Simulation summary

formula, symmetry, theory, first-neighbor distance r(H–N) [Å], first-neighbor distance r(C–H) [Å], distance between nearest nitrogen atoms [Å], first-neighbor distance r(O–N) [Å], first-neighbor distance r(C–N) [Å]
C4H8N16O2, No. 2, r2SCAN+rVV10, 1.02, 1.08, 1.28, 1.28, 1.31